DFT results

monoclinic Ag₅Zn₂Al₄ [#12]
functional: r2SCAN
ε″ (interband, 0.5 eV): 89
ε″ (interband, 0.75 eV): 56
ε″ (interband, 1 eV): 49
ε″ (interband, 1.25 eV): 33
ε″ (interband, 1.5 eV): 27
ε″ (interband, 2 eV): 28

tetragonal SrZn₂Ga₆ [#123]
functional: r2SCAN
ε″ (interband, 3 eV): 15
ε″ (interband, 5 eV): 3.3

monoclinic MoNi [#11]
functional: r2SCAN
ε″ (interband, 0.5 eV): 73
ε″ (interband, 0.75 eV): 64
ε″ (interband, 1 eV): 46
ε″ (interband, 1.25 eV): 38
ε″ (interband, 1.5 eV): 36
ε″ (interband, 2 eV): 34

orthorhombic Ca₆AgZn₅ [#65]
functional: r2SCAN
ε″ (interband, 3 eV): 6.5
ε″ (interband, 5 eV): 3.8